With r2SCAN, we obtain for GeTe2F12 [#58] a calculated least direct gap with spin-orbit coupling of 5.66 eV.
With r2SCAN, we obtain for RaMgCr2O8 (radium magnesium chromium oxide) [#164] a calculated least direct gap with spin-orbit coupling of 2.88 eV.
Calculations on Tl2AgInF6 (thallium silver indium fluoride) [#225] with r2SCAN yield a calculated least direct gap with spin-orbit coupling of 2.40 eV.
Calculations on KAuBrCl2 [#12] with r2SCAN+rVV10 yield a calculated least direct gap with spin-orbit coupling of 0.89 eV.